Calculated properties

When AuZn5Ga2 [Cm] is calculated with r²SCAN, the real permittivity ε′ at 633 nm is -13 and the imaginary dielectric function ε2(633 nm) is 26.
When Cs2NaCaF6 [Fm-3m] is calculated with r²SCAN, the real permittivity ε′ at 633 nm is 1.7 and the imaginary dielectric function ε2(633 nm) is 0.01.
When Ag6ZnIn [P4/mmm] is calculated with r²SCAN, the real permittivity ε′ at 633 nm is -20 and the imaginary dielectric function ε2(633 nm) is 9.3.
When MoPd6Ag [P4/mmm] is calculated with r²SCAN, the real permittivity ε′ at 633 nm is -13 and the imaginary dielectric function ε2(633 nm) is 40.
When Ba2CuIn4Ga3 [P-4m2] is calculated with r²SCAN, the real permittivity ε′ at 633 nm is -5.2 and the imaginary dielectric function ε2(633 nm) is 24.
When YMg14Ni [Amm2] is calculated with r²SCAN, the real permittivity ε′ at 633 nm is -25 and the imaginary dielectric function ε2(633 nm) is 16.
We ran r²SCAN on CaLaPd8B2 [P6/mmm] and found that its real permittivity ε′ at 633 nm is -2.5 and its imaginary dielectric function ε2(633 nm) is 22.
When Rh2Ir3Cu [C2/c] is calculated with r²SCAN, the real permittivity ε′ at 633 nm is -30 and the imaginary dielectric function ε2(633 nm) is 34.
We ran r²SCAN on SmMo6S8 [R-3] and found that its real permittivity ε′ at 633 nm is 20 and its imaginary dielectric function ε2(633 nm) is 13.
When C36 ThMg2 is calculated with r²SCAN, the real permittivity ε′ at 633 nm is -20 and the imaginary dielectric function ε2(633 nm) is 25.
When CaMg2In [F-43m] is calculated with r²SCAN, the real permittivity ε′ at 633 nm is -11 and the imaginary dielectric function ε2(633 nm) is 26.
When Sc2CoGa8 [P4/mmm] is calculated with r²SCAN, the real permittivity ε′ at 633 nm is 3.3 and the imaginary dielectric function ε2(633 nm) is 35.